With HSE06 + spin-orbit coupling, we obtain for Ba$_{2}$LaZn$_{2}$TaO$_{8}$ in P4/mmm, #123 a σ$_{a}$/τ (undoped, 600 K) of 5.5e-05 ×10¹⁸ per Ω m s and a σ$_{a}$/τ (undoped, 900 K) of 0.0052 ×10¹⁸ per Ω m s.
Calculations on AgP$_{3}$Se$_{6}$ in C2, #5 with HSE06 + spin-orbit coupling yield an undoped electrical conductivity over relaxation time along the best-conducting direction at 900 K of 0.0014 ×10¹⁸ per Ω m s, an undoped σ/τ along the second-best conducting axis at 900 K of 0.0011 ×10¹⁸ per Ω m s and an undoped σ/τ along the least conducting axis at 900 K of 0.00070 ×10¹⁸ per Ω m s.
Calculations on BaSr3Sn2 in Pmc21 with r2SCAN + spin-orbit coupling (remark: The undoped crystal's own electrons and holes change the coefficient by 10 μV/K or more up to 10¹⁹ per cm³ at 600 K and up to 10²⁰ at 900 K, and the second set's often at heavier doping and lower temperature too. Those values, of which some even have their sign reversed, hang on the gap, and on giving electrons and holes the same relaxation time. r2SCAN usually makes a gap too narrow) yield a σ$_{a}$/τ (undoped, 300 K) of 0.00083 ×10¹⁸ per Ω m s, a σ$_{a}$/τ (undoped, 600 K) of 0.15 ×10¹⁸ per Ω m s, a σ$_{a}$/τ (undoped, 900 K) of 1.0 ×10¹⁸ per Ω m s, an undoped conductivity σ along lattice vector b divided by scattering time τ at 300 K of 0.00012 ×10¹⁸ per Ω m s, an undoped conductivity σ along lattice vector b divided by scattering time τ at 600 K of 0.025 ×10¹⁸ per Ω m s and an undoped conductivity σ along lattice vector b divided by scattering time τ at 900 K of 0.21 ×10¹⁸ per Ω m s.
Calculations on Rb$_{2}$Au$_{3}$Tl in Pmma, #51 with r2SCAN + spin-orbit coupling (remark: The undoped crystal's own electrons and holes change the coefficient by 10 μV/K or more up to 10²⁰ per cm³ at 300 K, up to 10²⁰ at 600 K and up to 10²¹ at 900 K, and the second set's often at heavier doping and lower temperature too. Those values, of which some even have their sign reversed, hang on the overlap, and on giving electrons and holes the same relaxation time. r2SCAN can close a real gap. HSE06 gives these bands no gap) yield a c-axis electrical conductivity per relaxation time σ/τ of the undoped material at 300 K of 35 ×10¹⁸ per Ω m s, a c-axis electrical conductivity per relaxation time σ/τ of the undoped material at 600 K of 37 ×10¹⁸ per Ω m s and a c-axis electrical conductivity per relaxation time σ/τ of the undoped material at 900 K of 39 ×10¹⁸ per Ω m s.
Calculations on MgGa$_{2}$SiAs$_{4}$ in I$\bar{4}$2m, #121 with HSE06 + spin-orbit coupling yield a σ$_{a}$/τ (undoped, 900 K) of 0.00048 ×10¹⁸ per Ω m s and a c-axis electrical conductivity per relaxation time σ/τ of the undoped material at 900 K of 0.00040 ×10¹⁸ per Ω m s.
With r2SCAN + spin-orbit coupling, we obtain for Cu2CdSnSe2S2 in Fmm2 (remark: The undoped crystal's own electrons and holes change the coefficient by 10 μV/K or more up to 10¹⁸ per cm³ at 300 K, up to 10¹⁹ at 600 K and up to 10²⁰ at 900 K, and the second set's often at heavier doping and lower temperature too. Those values, of which some even have their sign reversed, hang on the gap, and on giving electrons and holes the same relaxation time. r2SCAN usually makes a gap too narrow. HSE06 gives these bands a gap of 0.82 eV) a σ$_{a}$/τ (undoped, 300 K) of 0.042 ×10¹⁸ per Ω m s, a σ$_{a}$/τ (undoped, 600 K) of 0.60 ×10¹⁸ per Ω m s, a σ$_{a}$/τ (undoped, 900 K) of 1.8 ×10¹⁸ per Ω m s, an undoped conductivity σ along lattice vector b divided by scattering time τ at 300 K of 0.043 ×10¹⁸ per Ω m s, an undoped conductivity σ along lattice vector b divided by scattering time τ at 600 K of 0.60 ×10¹⁸ per Ω m s and an undoped conductivity σ along lattice vector b divided by scattering time τ at 900 K of 1.8 ×10¹⁸ per Ω m s.
With r2SCAN + spin-orbit coupling, we obtain for ordered Mg$_{0.8}$Hg$_{0.2}$S in R3m, #160 a 900 K conductivity-to-relaxation-time ratio (undoped) of 0.00015 ×10¹⁸ per Ω m s.
With r2SCAN + spin-orbit coupling, we obtain for NaNbN$_{2}$ in R$\bar{3}$m, #166 a 600 K conductivity-to-relaxation-time ratio (undoped) of 4e-05 ×10¹⁸ per Ω m s and a 900 K conductivity-to-relaxation-time ratio (undoped) of 0.0056 ×10¹⁸ per Ω m s.
With r2SCAN + spin-orbit coupling, we obtain for Sr$_{5}$Si$_{3}$ in I4/mcm, #140 (remark: The undoped crystal's own electrons and holes change the coefficient by 10 μV/K or more up to 10²¹ per cm³ at 300 K, up to 10²¹ at 600 K and up to 10²¹ at 900 K, and the second set's often at heavier doping and lower temperature too. Those values hang on the overlap, and on giving electrons and holes the same relaxation time. r2SCAN can close a real gap. HSE06 gives these bands no gap) a σ$_{a}$/τ (undoped, 300 K) of 57 ×10¹⁸ per Ω m s, a σ$_{a}$/τ (undoped, 600 K) of 57 ×10¹⁸ per Ω m s, a σ$_{a}$/τ (undoped, 900 K) of 58 ×10¹⁸ per Ω m s, a c-axis electrical conductivity per relaxation time σ/τ of the undoped material at 300 K of 7.7 ×10¹⁸ per Ω m s, a c-axis electrical conductivity per relaxation time σ/τ of the undoped material at 600 K of 9.1 ×10¹⁸ per Ω m s and a c-axis electrical conductivity per relaxation time σ/τ of the undoped material at 900 K of 12 ×10¹⁸ per Ω m s.
With r2SCAN + spin-orbit coupling, we obtain for RuSi$_{4}$P$_{4}$ in P1, #1 an undoped electrical conductivity over relaxation time along the best-conducting direction at 900 K of 0.00068 ×10¹⁸ per Ω m s, an undoped σ/τ along the second-best conducting axis at 900 K of 0.00036 ×10¹⁸ per Ω m s and an undoped σ/τ along the least conducting axis at 900 K of 0.00026 ×10¹⁸ per Ω m s.
Calculations on chalcopyrite ZnSnAs$_{2}$ in I$\bar{4}$2d, #122 with r2SCAN + spin-orbit coupling (remark: The undoped crystal's own electrons and holes change the coefficient by 10 μV/K or more up to 10¹⁸ per cm³ at 600 K and up to 10¹⁹ at 900 K, and the second set's often at heavier doping and lower temperature too. Those values, of which some even have their sign reversed, hang on the gap, and on giving electrons and holes the same relaxation time. r2SCAN usually makes a gap too narrow. HSE06 gives these bands a gap of 0.71 eV) yield a 300 K conductivity-to-relaxation-time ratio (undoped) of 0.0036 ×10¹⁸ per Ω m s, a 600 K conductivity-to-relaxation-time ratio (undoped) of 0.15 ×10¹⁸ per Ω m s and a 900 K conductivity-to-relaxation-time ratio (undoped) of 0.62 ×10¹⁸ per Ω m s.
Calculations on BaAg$_{2}$GeSeS$_{3}$ in P1, #1 with HSE06 + spin-orbit coupling yield a 900 K conductivity-to-relaxation-time ratio (undoped) of 0.00043 ×10¹⁸ per Ω m s.
With r2SCAN + spin-orbit coupling, we obtain for ordered W$_{0.75}$Mo$_{0.25}$Te$_{2}$ in P$\bar{6}$m2, #187 (remark: The undoped crystal's own electrons and holes change the coefficient by 10 μV/K or more up to 10¹⁸ per cm³ at 600 K and up to 10¹⁹ at 900 K, and the second set's often at heavier doping and lower temperature too. Those values hang on the gap, and on giving electrons and holes the same relaxation time. r2SCAN usually makes a gap too narrow) a 600 K conductivity-to-relaxation-time ratio (undoped) of 0.0090 ×10¹⁸ per Ω m s and a 900 K conductivity-to-relaxation-time ratio (undoped) of 0.15 ×10¹⁸ per Ω m s.
With r2SCAN + spin-orbit coupling, we obtain for CdBeTe$_{2}$ in Pmn2$_{1}$, #31 a σ$_{a}$/τ (undoped, 900 K) of 0.00012 ×10¹⁸ per Ω m s, an undoped conductivity σ along lattice vector b divided by scattering time τ at 900 K of 0.00012 ×10¹⁸ per Ω m s and a c-axis electrical conductivity per relaxation time σ/τ of the undoped material at 900 K of 4.7e-05 ×10¹⁸ per Ω m s.
With HSE06 + spin-orbit coupling, we obtain for RhSbAs in P2$_{1}$/c, #14 a 300 K conductivity-to-relaxation-time ratio (undoped) of 3.5e-05 ×10¹⁸ per Ω m s, a 600 K conductivity-to-relaxation-time ratio (undoped) of 0.038 ×10¹⁸ per Ω m s and a 900 K conductivity-to-relaxation-time ratio (undoped) of 0.53 ×10¹⁸ per Ω m s.
Calculations on Sc$_{2}$Rh$_{5}$SiB$_{2}$ in P4/mbm, #127 with r2SCAN + spin-orbit coupling (remark: The undoped crystal's own electrons and holes change the coefficient by 10 μV/K or more up to 10²¹ per cm³ at 300 K, up to 10²¹ at 600 K and up to 10²¹ at 900 K, and the second set's often at heavier doping and lower temperature too. Those values, of which some even have their sign reversed, hang on the overlap, and on giving electrons and holes the same relaxation time. r2SCAN can close a real gap. HSE06 gives these bands no gap) yield a 300 K conductivity-to-relaxation-time ratio (undoped) of 210 ×10¹⁸ per Ω m s, a 600 K conductivity-to-relaxation-time ratio (undoped) of 200 ×10¹⁸ per Ω m s and a 900 K conductivity-to-relaxation-time ratio (undoped) of 200 ×10¹⁸ per Ω m s.
Calculations on CaSn$_{5}$Te$_{6}$ in C2/m, #12 with r2SCAN + spin-orbit coupling (remark: The undoped crystal's own electrons and holes change the coefficient by 10 μV/K or more up to 10¹⁸ per cm³ at 600 K and up to 10¹⁹ at 900 K, and the second set's often at heavier doping and lower temperature too. Those values hang on the gap, and on giving electrons and holes the same relaxation time. r2SCAN usually makes a gap too narrow. HSE06 gives these bands a gap of 0.51 eV) yield an undoped electrical conductivity over relaxation time along the best-conducting direction at 300 K of 0.00091 ×10¹⁸ per Ω m s, an undoped electrical conductivity over relaxation time along the best-conducting direction at 600 K of 0.11 ×10¹⁸ per Ω m s, an undoped electrical conductivity over relaxation time along the best-conducting direction at 900 K of 0.94 ×10¹⁸ per Ω m s, an undoped σ/τ along the second-best conducting axis at 300 K of 0.00062 ×10¹⁸ per Ω m s, an undoped σ/τ along the second-best conducting axis at 600 K of 0.077 ×10¹⁸ per Ω m s and an undoped σ/τ along the second-best conducting axis at 900 K of 0.68 ×10¹⁸ per Ω m s.
With HSE06 + spin-orbit coupling, we obtain for GeTe in Pnma, #62 a c-axis electrical conductivity per relaxation time σ/τ of the undoped material at 300 K of 0.00023 ×10¹⁸ per Ω m s, a c-axis electrical conductivity per relaxation time σ/τ of the undoped material at 600 K of 0.059 ×10¹⁸ per Ω m s and a c-axis electrical conductivity per relaxation time σ/τ of the undoped material at 900 K of 0.46 ×10¹⁸ per Ω m s.
With HSE06 + spin-orbit coupling, we obtain for ordered Cd$_{0.5}$Zn$_{0.5}$Te in R3m, #160 a σ$_{a}$/τ (undoped, 900 K) of 0.00069 ×10¹⁸ per Ω m s and a c-axis electrical conductivity per relaxation time σ/τ of the undoped material at 900 K of 0.00051 ×10¹⁸ per Ω m s.
Calculations on Ca$_{3}$P$_{4}$ in Fdd2, #43 with HSE06 + spin-orbit coupling yield a σ$_{a}$/τ (undoped, 900 K) of 0.00091 ×10¹⁸ per Ω m s, an undoped conductivity σ along lattice vector b divided by scattering time τ at 900 K of 0.0021 ×10¹⁸ per Ω m s and a c-axis electrical conductivity per relaxation time σ/τ of the undoped material at 900 K of 0.0025 ×10¹⁸ per Ω m s.
With r2SCAN + spin-orbit coupling, we obtain for AgZnGaTe$_{3}$ in Cm, #8 (remark: The undoped crystal's own electrons and holes change the coefficient by 10 μV/K or more up to 10¹⁸ per cm³ at 600 K and up to 10¹⁹ at 900 K, and the second set's often at heavier doping and lower temperature too. Those values, of which some even have their sign reversed, hang on the gap, and on giving electrons and holes the same relaxation time. r2SCAN usually makes a gap too narrow. HSE06 gives these bands a gap of 0.83 eV) an undoped σ/τ along the least conducting axis at 300 K of 0.00014 ×10¹⁸ per Ω m s, an undoped σ/τ along the least conducting axis at 600 K of 0.025 ×10¹⁸ per Ω m s and an undoped σ/τ along the least conducting axis at 900 K of 0.17 ×10¹⁸ per Ω m s.
Calculations on Ag$_{3}$GeF$_{7}$ in Cm, #8 with r2SCAN + spin-orbit coupling (remark: The undoped crystal's own electrons and holes change the coefficient by 10 μV/K or more up to 10¹⁹ per cm³ at 900 K, and the second set's often at heavier doping and lower temperature too. Those values hang on the gap, and on giving electrons and holes the same relaxation time. r2SCAN usually makes a gap too narrow. HSE06 gives these bands a gap of 2.51 eV; The holes are so heavy that they may hop rather than move in bands, which the calculation assumes) yield a 900 K conductivity-to-relaxation-time ratio (undoped) of 0.0095 ×10¹⁸ per Ω m s.
With r2SCAN + spin-orbit coupling, we obtain for BaAg$_{2}$S$_{2}$ in P$\bar{3}$m1, #164 a 900 K conductivity-to-relaxation-time ratio (undoped) of 0.0016 ×10¹⁸ per Ω m s.
Calculations on La3WN5 in I4/mcm with r2SCAN + spin-orbit coupling (remark: The undoped crystal's own electrons and holes change the coefficient by 10 μV/K or more up to 10¹⁸ per cm³ at 900 K, and the second set's often at heavier doping and lower temperature too. Those values hang on the gap, and on giving electrons and holes the same relaxation time. r2SCAN usually makes a gap too narrow. HSE06 gives these bands a gap of 1.57 eV) yield a σ$_{a}$/τ (undoped, 600 K) of 0.00082 ×10¹⁸ per Ω m s, a σ$_{a}$/τ (undoped, 900 K) of 0.044 ×10¹⁸ per Ω m s, a c-axis electrical conductivity per relaxation time σ/τ of the undoped material at 600 K of 0.00030 ×10¹⁸ per Ω m s and a c-axis electrical conductivity per relaxation time σ/τ of the undoped material at 900 K of 0.016 ×10¹⁸ per Ω m s.
Calculations on AgInTe$_{2}$ in Pna2$_{1}$, #33 with r2SCAN + spin-orbit coupling (remark: The undoped crystal's own electrons and holes change the coefficient by 10 μV/K or more up to 10¹⁸ per cm³ at 600 K and up to 10¹⁹ at 900 K, and the second set's often at heavier doping and lower temperature too. Those values, of which some even have their sign reversed, hang on the gap, and on giving electrons and holes the same relaxation time. r2SCAN usually makes a gap too narrow. HSE06 gives these bands a gap of 0.85 eV) yield a σ$_{a}$/τ (undoped, 300 K) of 8e-05 ×10¹⁸ per Ω m s, a σ$_{a}$/τ (undoped, 600 K) of 0.024 ×10¹⁸ per Ω m s, a σ$_{a}$/τ (undoped, 900 K) of 0.20 ×10¹⁸ per Ω m s, an undoped conductivity σ along lattice vector b divided by scattering time τ at 300 K of 7.1e-05 ×10¹⁸ per Ω m s, an undoped conductivity σ along lattice vector b divided by scattering time τ at 600 K of 0.023 ×10¹⁸ per Ω m s and an undoped conductivity σ along lattice vector b divided by scattering time τ at 900 K of 0.19 ×10¹⁸ per Ω m s.
Calculations on YCu$_{2}$ScO$_{2}$Se$_{2}$ in P4mm, #99 with r2SCAN + spin-orbit coupling (remark: The undoped crystal's own electrons and holes change the coefficient by 10 μV/K or more up to 10¹⁸ per cm³ at 900 K, and the second set's often at heavier doping and lower temperature too. Those values hang on the gap, and on giving electrons and holes the same relaxation time. r2SCAN usually makes a gap too narrow. HSE06 gives these bands a gap of 2.10 eV) yield a σ$_{a}$/τ (undoped, 600 K) of 2.3e-05 ×10¹⁸ per Ω m s, a σ$_{a}$/τ (undoped, 900 K) of 0.0033 ×10¹⁸ per Ω m s, a c-axis electrical conductivity per relaxation time σ/τ of the undoped material at 600 K of 2.3e-05 ×10¹⁸ per Ω m s and a c-axis electrical conductivity per relaxation time σ/τ of the undoped material at 900 K of 0.0031 ×10¹⁸ per Ω m s.
Calculations on InSbS in Cm, #8 with HSE06 + spin-orbit coupling yield an undoped electrical conductivity over relaxation time along the best-conducting direction at 600 K of 5e-05 ×10¹⁸ per Ω m s, an undoped electrical conductivity over relaxation time along the best-conducting direction at 900 K of 0.0048 ×10¹⁸ per Ω m s, an undoped σ/τ along the second-best conducting axis at 600 K of 4.5e-05 ×10¹⁸ per Ω m s, an undoped σ/τ along the second-best conducting axis at 900 K of 0.0042 ×10¹⁸ per Ω m s, an undoped σ/τ along the least conducting axis at 600 K of 2.7e-05 ×10¹⁸ per Ω m s and an undoped σ/τ along the least conducting axis at 900 K of 0.0027 ×10¹⁸ per Ω m s.
Calculations on Li$_{2}$BaMg$_{2}$Ge$_{2}$ in R$\bar{3}$m, #166 with r2SCAN + spin-orbit coupling (remark: The undoped crystal's own electrons and holes change the coefficient by 10 μV/K or more up to 10²⁰ per cm³ at 300 K, up to 10²⁰ at 600 K and up to 10²⁰ at 900 K, and the second set's often at heavier doping and lower temperature too. Those values, of which some even have their sign reversed, hang on the overlap, and on giving electrons and holes the same relaxation time. r2SCAN can close a real gap. HSE06 gives these bands no gap) yield a σ$_{a}$/τ (undoped, 300 K) of 9.3 ×10¹⁸ per Ω m s, a σ$_{a}$/τ (undoped, 600 K) of 14 ×10¹⁸ per Ω m s, a σ$_{a}$/τ (undoped, 900 K) of 19 ×10¹⁸ per Ω m s, a c-axis electrical conductivity per relaxation time σ/τ of the undoped material at 300 K of 9.8 ×10¹⁸ per Ω m s, a c-axis electrical conductivity per relaxation time σ/τ of the undoped material at 600 K of 14 ×10¹⁸ per Ω m s and a c-axis electrical conductivity per relaxation time σ/τ of the undoped material at 900 K of 18 ×10¹⁸ per Ω m s.
Calculations on chalcopyrite In$_{0.5}$Ga$_{0.5}$P with r2SCAN + spin-orbit coupling yield a σ$_{a}$/τ (undoped, 900 K) of 0.00032 ×10¹⁸ per Ω m s and a c-axis electrical conductivity per relaxation time σ/τ of the undoped material at 900 K of 0.00031 ×10¹⁸ per Ω m s.
Calculations on CuGaI4 in I-4 with r2SCAN + spin-orbit coupling yield a σ$_{a}$/τ (undoped, 900 K) of 0.00017 ×10¹⁸ per Ω m s and a c-axis electrical conductivity per relaxation time σ/τ of the undoped material at 900 K of 0.00010 ×10¹⁸ per Ω m s.
Calculations on stibnite Sb$_{2}$S$_{3}$ in Pnma, #62 with r2SCAN + spin-orbit coupling yield a σ$_{a}$/τ (undoped, 900 K) of 0.00034 ×10¹⁸ per Ω m s, an undoped conductivity σ along lattice vector b divided by scattering time τ at 900 K of 0.0039 ×10¹⁸ per Ω m s and a c-axis electrical conductivity per relaxation time σ/τ of the undoped material at 900 K of 0.00090 ×10¹⁸ per Ω m s.
With r2SCAN + spin-orbit coupling, we obtain for Zr$_{2}$RuPtSb$_{2}$ in I$\bar{4}$2d, #122 (remark: The undoped crystal's own electrons and holes change the coefficient by 10 μV/K or more up to 10¹⁸ per cm³ at 900 K, and the second set's often at heavier doping and lower temperature too. Those values hang on the gap, and on giving electrons and holes the same relaxation time. HSE06 gives these bands a gap of 1.59 eV) a σ$_{a}$/τ (undoped, 600 K) of 2.6e-05 ×10¹⁸ per Ω m s, a σ$_{a}$/τ (undoped, 900 K) of 0.0042 ×10¹⁸ per Ω m s and a c-axis electrical conductivity per relaxation time σ/τ of the undoped material at 900 K of 0.0024 ×10¹⁸ per Ω m s.